Simulation summary

- germanium tetrafluoride in No. 139: PET-OMat-S+D3(BJ) (machine-learned potential) unit-cell volume 127.6 Å³, number of formula units Z 2